Computed values

LiMgNiO3 (Cm) was studied in r2SCAN+U, where its volume of the unit cell equals 206.9 Å³, its number of formula units Z equals 4 and its volume per atom equals 8.620 Å³.
Within PET-OMat-S (machine-learned potential), Fe5Co4Pt (P4/mmm) is found to have a unit cell volume (10 atoms) of 119.8 Å³.
CuPdCl4 (P-1) was studied in r2SCAN+rVV10, where its cell volume equals 132.4 Å³ and its number of formula units Z equals 1.
antimony selenoiodide (SbSeI) (C2/m) was studied in r2SCAN+D3(BJ), where its cell volume V equals 394.2 Å³ and its number of formula units Z equals 4.
Within r2SCANh, BaIn2O4 (P21/c) is found to have a cell volume (56 atoms) of 821.5 Å³.
Within r2SCAN meta-GGA, MnAl2 (Cmcm) is found to have a volume of the unit cell (12 atoms) of 169.3 Å³ and a volume per atom of 14.11 Å³.
TlCO2H (Pnna) was studied in r2SCAN meta-GGA, where its cell volume (Z = 4) equals 311.7 Å³.
Ca4H3F5 (Pm) was studied in N12, where its volume of the conventional unit cell equals 141.0 Å³ and its number of formula units Z equals 1.
Pt2US4 (I41/a) was studied in r2SCAN meta-GGA, where its volume of the conventional unit cell (28 atoms) equals 551.0 Å³.
Within DFT-LDA, β′-AgZn (Pm-3m) is found to have a cell volume V of 29.04 Å³, a number of formula units Z of 1 and a volume per atom of 14.52 Å³.
Ba3MgSi2O8 (C2/c) was studied in r2SCAN meta-GGA, where its volume of the conventional unit cell (56 atoms) equals 797.4 Å³ and its volume per atom equals 14.24 Å³.
Within MACE-MPA-0 (machine-learned potential), BaSr2Zr3O9 (Cmmm) is found to have a volume of the unit cell (30 atoms) of 449.7 Å³.
Within DFT (PBEsol), In2Al2N3P (Cm) is found to have a volume of the conventional unit cell (Z = 2) of 240.5 Å³ and a volume per atom of 15.03 Å³.
BaTl2S2Se2 (Cccm) was studied in MACE-MPA-0 (machine-learned potential), where its unit cell volume (Z = 4) equals 889.4 Å³.
Within r2SCAN meta-GGA, AgCuAu2Sn2 (Cmme) is found to have a unit cell volume (Z = 4) of 463.0 Å³ and a volume per atom of 19.29 Å³.
Ru2CuAl3 (P4/mmm) was studied in DFT (PBEsol), where its unit cell volume (Z = 1) equals 78.71 Å³.